Computed values

Calculations on electrons as charge carriers in monoclinic hafnia with PBEsol on HSE06 bands yield a total density-of-states effective mass at 300 K of 1.7 m₀, an effective DOS at 300 K of 5.4 ×10¹⁹ per cm³, a modelled thermoelectric power at 1 × 10¹⁸ carriers/cm³ and 300 K of -510 μV K⁻¹, a modeled maximum power factor at 300 K of 5.1 μW/(cm K²), an electronic part of the relative permittivity (εel) of 4.20 and a static dielectric constant of 18.9.
Calculations on electrons as charge carriers in ordered ZnTe₀.₂₅Se₀.₇₅ in P4̄3m with PBEsol on HSE06 bands yield a total density-of-states effective mass at 300 K of 0.14 m₀, an effective DOS at 300 K of 0.14 ×10¹⁹ per cm³, a modelled thermoelectric power at 1 × 10¹⁸ carriers/cm³ and 300 K of -220 μV K⁻¹, a modeled maximum power factor at 300 K of 5.9 μW/(cm K²), an electronic part of the relative permittivity (εel) of 6.60 and a static dielectric constant of 9.5.